Formula, Space group, Theory, Result
orthorhombic C6ON2S4F, "Cmc2_1, No. 36", r2SCAN+rVV10, unit cell volume 765.5 Å³; number of atoms in the cell 56
BaY3, P4/mmm, BEEF-vdW, conventional cell volume (Z = 1) 149.2 Å³
tetragonal BaIn3Bi, "I4mm, No. 107", r2SCAN+rVV10, unit cell volume (10 atoms) 323.7 Å³
Li2O, Pnma, PET-OMat-S (machine-learned potential), unit cell volume 94.42 Å³; number of atoms in the cell 12
tetragonal CuGa3P2Se2, "P-4m2, No. 115", DFT (PBEsol), conventional cell volume (Z = 1) 166.2 Å³
tetragonal Pt2AgCu5, "I4/mmm, No. 139", PET-OMAD-S (machine-learned potential), volume of the unit cell 207.8 Å³; number of formula units Z 2
monoclinic In6SbAs5, "Cm, No. 8", HSE06 hybrid DFT, unit cell volume 719.5 Å³; number of atoms in the cell 24
orthorhombic GaNbO2Se2, "Cmmm, No. 65", DFT (PBEsol), unit-cell volume 195.0 Å³; number of atoms in the cell 12
tetragonal Ir2Ni4Sn2C, "P4/mmm, No. 123", MACE-MPA-0 (machine-learned potential), unit cell volume (Z = 1) 117.6 Å³; volume per atom 13.07 Å³
tetragonal YAsTe, "P4/nmm, No. 129", AM05, unit cell volume 144.5 Å³; number of atoms in the cell 6
monoclinic WTaPt2, "C2/m, No. 12", DFT (PBEsol), volume of the conventional unit cell 123.8 Å³; number of atoms in the cell 8; volume per atom 15.47 Å³
orthorhombic HfTi3SiC2, "Cmcm, No. 63", DFT (PBEsol), volume of the conventional unit cell (Z = 4) 366.8 Å³
monoclinic Hf3ZrO, "Cm, No. 8", r2SCAN meta-GGA, cell volume V (Z = 4) 371.6 Å³
rhombohedral PdSnSe2, "R-3m, No. 166", PET-OMat-S (machine-learned potential), "volume of the conventional unit cell (hexagonal axes, 12 atoms) 264.8 Å³"
monoclinic C6H5N3OS, "P2_1, No. 4", r2SCAN+D3(BJ), unit cell volume (32 atoms) 326.2 Å³; volume per atom 10.20 Å³
hexagonal WTi3C4, "P-6m2, No. 187", DFT (PBEsol), volume of the unit cell 83.95 Å³; number of atoms in the cell 8